{"formula": "tetragonal La6Co13Sn", "sg": "I4/mcm", "xc": "DFT (r2SCAN)", "cell volume [Å³]": 1523, "number of formula units Z": 4}
{"formula": "hexagonal elpasolite Cs2NaCrF6", "xc": "r2SCAN+U", "unit cell volume (hexagonal axes) [Å³]": 1018, "number of formula units Z": 6}
{"formula": "orthorhombic Rb2HfBi2", "sg": "Ibam", "xc": "DFT (r2SCAN)", "unit cell volume [Å³]": 902.8, "number of formula units Z": 4}
{"formula": "Li2AlRhO4", "sg": "P2/m", "xc": "DFT (PBEsol)", "unit cell volume (Z = 1) [Å³]": 69.62}